Simulation summary

Formula; Symmetry; Case; Functional; Remark; Result
Ba1 In2 Te4; No. 87; -; r²SCAN+rVV10; -; theoretical minimum direct band gap with spin-orbit coupling 1.86 eV
RbCaGeBr5; C2/c; -; r²SCAN+rVV10 shifted to the HSE06 gap; -; "n(0) 1.88; high-frequency relative permittivity 3.52; n(589 nm) 1.94; optical birefringence (λ → ∞) 0.079; Δn at 589 nm 0.095; Abbe's number 18"
H1 Pa1 S2; No. 160; -; HSE; -; theoretical band gap 2.3 eV
Ba3NdRu2O9; P63/m; -; r²SCAN; -; "shear modulus of elasticity 45.0 GPa; Young's modulus 120 GPa; transverse contraction ratio 0.34; crystallographic density Dx 6.55 g cm⁻³; K 123 GPa; universal anisotropic index 0.20"
Co3 Fe1 P4; No. 6; -; r²SCAN; -; "magnetization 0.036 T; spin polarization P at the Fermi energy 48 %"
Ag2 Au1 Zn1; No. 139; -; r²SCAN; -; incompressibility 115 GPa
Hf1 Se4 Ta1; No. 164; -; HSE06+D3(BJ); -; electronic density of states near the Fermi level (within about 0.2 eV) 0.315 states/eV per atom
As1 Se3 Sn1; -; two-dimensional structure, double layer, interlayer rotation 180°, Se–Se eclipsed across the interface; HSE06+D3(BJ); -; theoretical band gap 0.0 eV
Al1 Ba5 O11 Rh2; No. 62; -; r²SCAN; -; conduction-band effective mass 11.00 m0
K1 Na1 Pd1 Te2; No. 36; -; r²SCAN+rVV10; -; atomic volume 30 Å³/atom
ordered CrCoSi0.5Ge0.5; No. 187; (1+1) SL; WC; -; "electronic density of states near the Fermi level (within about 0.4 eV) 1.094 states/eV per atom; spin polarization ratio near the Fermi energy 26.14 %; highest spin moment of any atom 1.379 μ_B"
Cd1 Ti8; No. 139; -; r²SCAN; -; "crystallographic density Dx 5.170 g cm⁻³; average nearest-neighbor distance ⟨dNN⟩ 2.840 angstrom; a-axis length 8.873 angstrom; c 4.042 angstrom; avg. NN distance at the Cd site (12 neighbors) 2.979 angstrom"
Y3 Zn2; No. 123; -; r²SCAN; -; worst-axis resistivity scaling figure of merit ρ0 × λ 45.2 ×10⁻¹⁶ Ω m²
As2 In3 N1; No. 156; -3% [0001] uniaxial strain; GGA-PBEsol; -; "a-axis length 4.066 angstrom; c 9.777 angstrom; crystallographic density Dx 6.030 g cm⁻³; average nearest-neighbor distance ⟨dNN⟩ 2.389 angstrom; min. As–1NN distance 2.548 angstrom; d_max from As to its first coordination shell 2.599 angstrom"
Cu1 Nb1 Se3; No. 148; -; PBEsol+DMFT; -; "highest long-lived on-site d-electron moment in the paramagnetic (PM) phase 0.031 μ_B; largest instantaneous d-shell magnetic moment 1.686 μ_B; effective mass enhancement 1.044"
Ba1 Si1 Sr1; No. 216; -; GGA-PBEsol; -; atomic volume 38 Å³/atom
Cs4Ga2Se5; P-1; -; r²SCAN+rVV10; -; "stiffness matrix element C11 16.7 GPa; stiffness matrix element C12 15.4 GPa; stiffness matrix element C13 10.8 GPa; stiffness matrix element C22 31.6 GPa; stiffness matrix element C23 15.9 GPa; stiffness matrix element C33 29.0 GPa"
Cr2 Ni9 V1; No. 123; -; r²SCAN; -; "nearest-neighbour Ni–Ni distance 2.46 angstrom; closest V–Ni contact distance 2.46 angstrom; closest Cr–Ni contact distance 2.48 angstrom"
Ac1 Sb1 Te4 Tl2; No. 10; -; r²SCAN+rVV10; -; theoretical band gap 0.3 eV
GeSiS3; P21/c; S on Si's site; r²SCAN+rVV10 with HSE06 band edges; -; "triple acceptor level (2-/3-) above Ev 2.35 eV; triple acceptor level (2-/3-) below Ec 0.55 eV"
YPd2Ge2; P4/nmm; -; r²SCAN; -; "stiffness matrix element C13 117 GPa; stiffness matrix element C33 161 GPa; stiffness matrix element C66 27.5 GPa"
Cl2 Hf1 I4 In2; No. 12; -; HSE; -; theoretical monolayer energy gap 2.67 eV
RbSc(AsO4)F; Pna21; -; r²SCAN; -; valence-band separation Ev1 − Ev2 0.00 eV
Cr2 Cu1 Pd1; No. 123; -; r²SCAN; -; formation energy from the elements 0.0 eV/atom
Ba1 In1 Rh1; No. 62; -; r²SCAN; -; "bare conduction-electron plasma energy Ep 3.32 eV; minimum unscreened ħω_p over polarizations 3.04 eV; energy of the lowest plasmon mode 10.68 eV; localized surface plasmon resonance quality factor −ε1/ε2 at 633 nm 0.21; solar absorptance αs (opaque) 43 %; visible light transmission (VLT) through a 10 nm film 26 %"
Au1 Ge1 Pd6 Sr2; No. 12; -; r²SCAN; -; "Ge 4p PDOS per atom integrated over occupied states 2.8; occupied Ge 4p band centre relative to EF -3.56 eV"
Ce2 Cl3 N1(010) slab; No. 72; Cl termination above Ce, from the bulk band edges; r²SCAN+U; -; surface IP 5.1 eV
K2PdCl4; P4/mmm; at 300 K; r²SCAN+rVV10; -; "heat-carrier mean free path (median) 9.4 nm; median group velocity of heat-carrying phonons 1.7 km s⁻¹; thermal-conductivity-weighted median phonon lifetime 5.5 ps"
Cr2 Mn5 N2; No. 12; -; r²SCAN; -; N(EF) 0.54 per eV per atom
HgGa2SeS3; P1; -; r²SCAN; -; "average volume of mercury atoms by Bader partitioning 24.7 Å³; average volume of gallium atoms by Bader partitioning 13.1 Å³; average volume of selenium atoms by Bader partitioning 30.7 Å³; average volume of sulfur atoms by Bader partitioning 28.1 Å³"
ordered Hg0.75Cd0.25S; No. 31; lithium incorporated on the cadmium sublattice (Li_Cd), under the most favorable growth conditions for the defect; r²SCAN+rVV10 with HSE06 band edges; -; midgap formation energy 0.45 eV
ordered Ba0.25Ca0.75MgBiH; No. 107; -; GGA-PBEsol; without LO-TO splitting; top zone-centre optical mode 885 cm-1